1. Zn3Cu2Os (Cmmm, no. 65): r2SCAN cell volume V (Z = 2) 154.1 Å³, volume per atom 12.84 Å³
2. InZr4B2Se (P-6m2, no. 187): r2SCAN cell volume V (8 atoms) 149.8 Å³
3. Fe4Ni3Pt (I4/mmm): PBEsol cell volume V (Z = 2) 184.3 Å³
4. tricalcium magnesium disilicate (P21/c, no. 14): r2SCAN cell volume V (56 atoms) 655.2 Å³
5. WTaS2Se2 (Cm, no. 8): r2SCAN+D3(BJ) cell volume V (Z = 2) 238.3 Å³, volume per atom 19.86 Å³
6. Cu3Zr (P63/mmc, no. 194): PBEsol cell volume V 113.5 Å³, number of formula units Z 2
7. Ni2CoFe4 (Fmm2, no. 42): PBEsol cell volume V 304.2 Å³, number of atoms in the cell 28
8. chalcopyrite cadmium silicon diarsenide (I-42d, no. 122): BLYP cell volume V 419.5 Å³, number of formula units Z 4, volume per atom 26.22 Å³